{"formula": "strontium titanium oxide (SrTiO3)", "sg": "#99", "xc": "PBE", "unit cell volume (5 atoms) [Å³]": 61.20}
{"formula": "Ga4As3Bi", "sg": "#25", "xc": "r2SCAN", "unit cell volume (8 atoms) [Å³]": 198.7, "volume per atom [Å³]": 24.83}
{"formula": "Nb2Co3Ge", "sg": "#194", "xc": "PBEsol", "cell volume [Å³]": 153.6, "number of formula units Z": 2}
{"formula": "RhOCl", "sg": "#59", "xc": "r2SCAN+rVV10", "cell volume V (Z = 2) [Å³]": 96.48}
{"formula": "Ti2WNi", "sg": "#123", "xc": "HSEsol", "volume of the unit cell [Å³]": 57.23, "number of formula units Z": 1}
{"formula": "Ta3MoO6", "sg": "#146", "xc": "r2SCAN", "conventional cell volume (hexagonal axes) [Å³]": 339.7, "number of formula units Z": 3}
{"formula": "Y3Ni2Cu9", "sg": "#71", "xc": "r2SCAN", "volume of the conventional unit cell [Å³]": 424.5, "number of formula units Z": 2}
{"formula": "Sr2GaNbO6", "sg": "#87", "xc": "r2SCAN", "cell volume V (20 atoms) [Å³]": 245.2}
{"formula": "NbAuAl", "sg": "#107", "xc": "WC", "unit cell volume (Z = 2) [Å³]": 98.22}
{"formula": "CoPdNi2", "sg": "#166", "xc": "SevenNet-l3i5 (machine-learned potential)", "unit cell volume (hexagonal axes) [Å³]": 144.9, "number of atoms in the cell": 12}
{"formula": "Hf2Zr2C3N", "sg": "#166", "xc": "PBE", "volume of the conventional unit cell (hexagonal axes) [Å³]": 304.6, "number of atoms in the cell": 24, "volume per atom [Å³]": 12.69}
{"formula": "NaCuNiF6", "sg": "#84", "xc": "r2SCAN+U", "unit cell volume (18 atoms) [Å³]": 216.9}